Task: estimate the r2SCAN+U result for SrNiO3 (P63mc).
Answer: electron effective mass m* 2.00 m_0

Task: estimate the r2SCAN with spin–orbit coupling result for La2CrSbO7 (Imma).
Answer: chromium orbital moment m_orb for S ∥ a -0.032 μB and Cr orbital magnetic moment (spin quantization axis along c) -0.030 μB